1. orthorhombic Sc6AsS4 (Cmcm, No. 63): r2SCAN unscreened plasma energy of free electrons 2.37 eV, least unscreened plasma energy over polarisations 2.13 eV, lowest plasmon 18.93 eV, plasmonic quality −ε1/ε2 at 633 nm 0.59, sunlight absorbed by an opaque piece 44 %, daylight through a 10 nm film 51 %
2. orthorhombic SrYAl3O7 (Cmm2, No. 35): r2SCAN+U ΔSCF, scaled to measurement estimated energy of Ce³⁺'s lowest 4f-5d absorption 3.36 eV